When Pb2Ti3O8 [C2/m] is calculated with r2SCAN+rVV10, the F_vib(50 K) is 61 meV/atom, the F_vib(100 K) is 59 meV/atom, the F_vib(200 K) is 47 meV/atom, the F_vib(298 K) is 28 meV/atom, the F_vib(600 K) is -68 meV/atom and the F_vib(1000 K) is -251 meV/atom.